DFT results

At the GGA-PBE level, PbSnSe2 in R-3m, No. 166 shows a volume of the conventional unit cell (hexagonal axes, 12 atoms) of 347.3 Å³ and a volume per atom of 28.94 Å³. At the GGA-PBE level, HfTiSiGe in Pmmm shows a volume of the conventional unit cell of 67.69 Å³, a number of formula units Z of 1 and a volume per atom of 16.92 Å³. At the r2SCAN meta-GGA level, Pt2AgSi in Cmcm, No. 63 shows a volume of the conventional unit cell (Z = 4) of 249.0 Å³. At the HSE06 hybrid DFT level, Ca2Ni4B4ON in Cmmm, No. 65 shows a volume of the conventional unit cell (24 atoms) of 249.8 Å³ and a volume per atom of 10.41 Å³.